r2SCAN predicts that Ga<sub>3</sub>NiLa (No. 107) has a magnetic moment of 0.00 μB/formula unit.

r²SCAN+U gives TaSn<sub>8</sub>Ti<sub>2</sub>GaO<sub>16</sub> (No. 21) a magnetic moment per formula unit of 0.00 μB.

r2SCAN gives ZrTi2Mn9 (C2/m) a total magnetic moment of 0.00 μB/formula unit.

r2SCAN gives SnPtBa (No. 198) a magnetic moment of 0.00 μB per formula unit.

PBE gives CuK<sub>2</sub>As (No. 63) a magnetic moment per formula unit of 0.00 μB.

r2SCAN gives ZnHfSr<sub>2</sub> (No. 139) a net magnetic moment of 0.00 μB/formula unit.

PBE predicts that LiCuBe (Imma) has a net magnetic moment of 0.00 μB/formula unit.

r²SCAN+rVV10 gives CsTaWO5F2 (P1) a magnetic moment per formula unit of 0.00 μB.

r²SCAN+U gives V<sub>2</sub>Ta<sub>2</sub>Sr<sub>3</sub>O<sub>12</sub> (No. 123) a total magnetic moment of 2.00 μB/formula unit.

r2SCAN gives InV<sub>6</sub>Ge (No. 200) a total spin moment of 0.00 μB/formula unit.

PBEsol predicts that Co<sub>5</sub>Sc<sub>6</sub> (No. 139) (remark: the magnetic order is undecided) has a total magnetic moment of 1.45 μB per formula unit.

r2SCAN predicts that nickel orthosilicate (No. 227) (remark: other calculations of this phase find no net moment) has a total spin moment per formula unit of 4.00 μB.

HSE06 predicts that lithium calcium germanate (No. 121) has a total spin moment of 0.00 μB/formula unit.

PBE predicts that manganese telluride (No. 225) (remark: not the ground state) has a net magnetic moment of 4.25 μB per formula unit.

r²SCAN+rVV10 gives CIPS (CIPS) (No. 9) a magnetic moment per formula unit of 0.00 μB.

HSE06 predicts that CdMgS<sub>2</sub> (No. 156) has a net magnetisation of 0.00 μB per formula unit.

r2SCAN predicts that InBiLa<sub>2</sub>O<sub>7</sub> (No. 74) has a net moment m per formula unit of 0.00 Bohr magnetons.

LDA gives RhCoZr<sub>2</sub> (No. 123) a total spin moment of 0.00 μB per formula unit.

optB88-vdW predicts that vanadium diselenide (No. 187) (remark: other calculations of this phase find no net moment) has a net magnetic moment of 0.84 μB per formula unit.

r²SCAN+rVV10 predicts that InMgIO<sub>6</sub> (No. 150) has a total spin moment of 0.00 μB/formula unit.

r²SCAN+rVV10 gives V<sub>4</sub>AlS<sub>8</sub> (No. 216) a net moment per formula unit of 5.00 μB.

rVV10 predicts that Ru<sub>2</sub>CoSb (No. 225) (remark: another spin order may be lower) has a total magnetic moment per formula unit of 2.53 μB.

PBEsol+SOC gives RuPd<sub>6</sub>Fe (No. 123) (remark: doubtful; another spin order may be lower) a magnetic moment of 2.42 μB/formula unit.

PBE predicts that AlFe<sub>2</sub> (No. 65) has a magnetic moment of 0.00 μB/formula unit.

PBEsol gives USb2 (P4/nmm) (remark: not the ground state) a magnetic moment of 1.77 μB/formula unit.

r²SCAN+U gives VSiO<sub>9</sub>P<sub>2</sub> (No. 130) (remark: the magnetic order is undecided) a net magnetic moment of 0.00 μB/formula unit.

r²SCAN+U gives FeNiCsF<sub>6</sub> (No. 74) a total magnetic moment of 3.00 μB per formula unit.

r²SCAN+rVV10 predicts that Cs2RbKI4 (P4/mmm) has a magnetic moment of 0.00 μB/formula unit.

PBEsol predicts that Zn<sub>2</sub>NiCo (No. 123) (remark: other calculations of this phase find no net moment) has a total magnetic moment of 0.95 μB per formula unit.

PBEsol predicts that PtCo<sub>2</sub>Fe (No. 10) (remark: another spin order may be lower) has a net magnetic moment of 6.42 μB/formula unit.

r2SCAN gives Mo2S3 (P21/m) (remark: the magnetic order is undecided) a net moment m per formula unit of 0.17 Bohr magnetons.

r²SCAN+rVV10 gives RuZrF<sub>8</sub> (No. 15) a net magnetic moment of 0.00 μB per formula unit.